DFT results

## cubic TiW(111) [bcc (111)]/antifluorite Na<sub>2</sub>Te(111)
r2SCAN+rVV10 results
remark: this method failed a lab check: work of separation
ideal work of separation (W<sub>sep</sub>): 0.78 J/m^2